Calculated properties

Pd6AuAl2 intermetallic [C2/m, no. 12] was studied in r²SCAN, where its first-neighbor distance r(Pd–Al) equals 2.66 Å and its first-neighbor distance r(Pd–Au) equals 2.72 Å.
Within r²SCAN, LaIn3 intermetallic [Pm-3m, no. 221] is found to have a first-neighbor distance r(La–In) of 3.37 Å.
the lithium platinum rhodium oxide Li4PtRhO6 [C2, no. 5] was studied in r²SCAN, where its first-neighbor distance r(Rh–O) equals 1.97 Å, its first-neighbor distance r(Pt–O) equals 2.01 Å and its first-neighbor distance r(Li–O) equals 2.05 Å.
Fe2Pt5Ga intermetallic [Pbam, no. 55] was studied in r²SCAN, where its first-neighbor distance r(Pt–Ga) equals 2.57 Å and its first-neighbor distance r(Fe–Pt) equals 2.66 Å.
Within r²SCAN, MnCoRuGa intermetallic [F-43m, no. 216] is found to have a first-neighbor distance r(Co–Ga) of 2.55 Å, a first-neighbor distance r(Mn–Co) of 2.55 Å and a first-neighbor distance r(Mn–Ru) of 2.55 Å.
Within r²SCAN, Cu3TeS3Br [R3m, no. 160] is found to have a first-neighbor distance r(Cu–S) of 2.29 Å, a first-neighbor distance r(Te–S) of 2.42 Å and a first-neighbor distance r(Cu–Br) of 2.58 Å.
the barium magnesium gallium silicide BaMg2GaSi [I4mm, no. 107] was studied in r²SCAN, where its first-neighbor distance r(Ga–Si) equals 2.52 Å, its first-neighbor distance r(Mg–Si) equals 2.81 Å and its first-neighbor distance r(Ba–Si) equals 3.51 Å.
CsYGe2Cl8 [P-1, no. 2] was studied in r²SCAN+rVV10, where its first-neighbor distance r(Ge–Cl) equals 2.23 Å, its first-neighbor distance r(Y–Cl) equals 2.58 Å and its first-neighbor distance r(Cs–Cl) equals 3.46 Å.
BaCu6As4 [I4/mmm] was studied in r²SCAN, where its first-neighbor distance r(Cu–As) equals 2.41 Å and its first-neighbor distance r(Ba–As) equals 3.42 Å.
the magnesium tin silicide Mg14SnSi [P-6m2, no. 187] was studied in r²SCAN, where its first-neighbor distance r(Mg–Si) equals 3.06 Å, its minimum Mg–Mg interatomic distance equals 3.08 Å and its first-neighbor distance r(Mg–Sn) equals 3.14 Å.
Within r²SCAN, NASICON-type NaHf2(AsO4)3 is found to have a first-neighbor distance r(As–O) of 1.67 Å, a first-neighbor distance r(Hf–O) of 2.03 Å and a first-neighbor distance r(Na–O) of 2.49 Å.
ZrP2O6F2 [P-3m1, no. 164] was studied in r²SCAN+rVV10, where its first-neighbor distance r(P–O) equals 1.51 Å, its first-neighbor distance r(P–F) equals 1.55 Å and its first-neighbor distance r(Zr–O) equals 2.07 Å.
Within r²SCAN, Mg3CuAg2In3 intermetallic [P-62m, no. 189] is found to have a first-neighbor distance r(Cu–In) of 2.71 Å, a first-neighbor distance r(Ag–In) of 2.86 Å and a first-neighbor distance r(Mg–Cu) of 2.95 Å.
the thulium nickel silicide Tm2Ni3Si5 [Ibam, no. 72] was studied in r²SCAN, where its first-neighbor distance r(Ni–Si) equals 2.24 Å and its first-neighbor distance r(Tm–Si) equals 2.82 Å.
Within r²SCAN+U, Cs2TlCoF6 [Immm] is found to have a first-neighbor distance r(Co–F) of 1.92 Å, a first-neighbor distance r(Tl–F) of 2.65 Å and a first-neighbor distance r(Cs–F) of 3.24 Å.
Within r²SCAN, Zr3NiGe2 [Pnma] is found to have a first-neighbor distance r(Ni–Ge) of 2.37 Å, a first-neighbor distance r(Zr–Ni) of 2.60 Å and a first-neighbor distance r(Zr–Ge) of 2.77 Å.
Tc6PdPt [P-6m2] was studied in r²SCAN, where its minimum Tc–Tc interatomic distance equals 2.60 Å, its first-neighbor distance r(Tc–Pd) equals 2.75 Å and its first-neighbor distance r(Tc–Pt) equals 2.75 Å.
Within r²SCAN, Li2TiTaIr2Ga2 [P-4m2] is found to have a first-neighbor distance r(Li–Ga) of 2.61 Å, a first-neighbor distance r(Li–Ti) of 2.61 Å, a first-neighbor distance r(Ir–Ga) of 2.63 Å and a first-neighbor distance r(Ta–Ir) of 2.63 Å.
the barium palladium germanide BaPd4Ge [C2/m, no. 12] was studied in r²SCAN, where its first-neighbor distance r(Pd–Ge) equals 2.46 Å and its first-neighbor distance r(Ba–Pd) equals 3.08 Å.
Within r²SCAN, Mg3TiZn8 intermetallic [P3m1, no. 156] is found to have a minimum Zn–Zn interatomic distance of 2.49 Å, a first-neighbor distance r(Ti–Zn) of 2.91 Å and a first-neighbor distance r(Mg–Zn) of 2.93 Å.
Ru4InSn6 [I-42m] was studied in r²SCAN, where its first-neighbor distance r(Ru–Sn) equals 2.59 Å and its first-neighbor distance r(Ru–In) equals 3.16 Å.
Within r²SCAN, Ag3Zn5 intermetallic [Cmmm, no. 65] is found to have a first-neighbor distance r(Ag–Zn) of 2.72 Å and a minimum Zn–Zn interatomic distance of 2.76 Å.
Within r²SCAN, Cs2MnFe(CN)6 [Fm-3m, no. 225] is found to have a first-neighbor distance r(C–N) of 1.17 Å, a first-neighbor distance r(Fe–C) of 1.88 Å, a first-neighbor distance r(Mn–N) of 2.20 Å and a first-neighbor distance r(Cs–N) of 3.73 Å.
Within r²SCAN+U+rVV10, TlCrSn2Cl8 [P-1] is found to have a first-neighbor distance r(Cr–Cl) of 2.34 Å, a first-neighbor distance r(Sn–Cl) of 2.61 Å and a first-neighbor distance r(Tl–Cl) of 3.13 Å.